Co2NiIr2 [P-1] by r2SCAN meta-GGA → total magnetic moment per atom 1.09 Bohr magnetons per atom
InIrTaLi [F$\bar{4}$3m] by DFT-LDA → V/N 15.1 Å³/atom
Pb2Hg3Te5 [I-4m2] by DFT-LDA → orientationally averaged effective hole mass (harmonic average) 0.425 m₀
NaCl(100) [Fm$\bar{3}$m]/PrSF(001) [P4/nmm] interface by r²SCAN+rVV10 → W$_{sep}$ 0.698 J/m^2, shortest nearest-neighbour distance across the interface 2.67 Å, dipole potential step across the interface -1.43 eV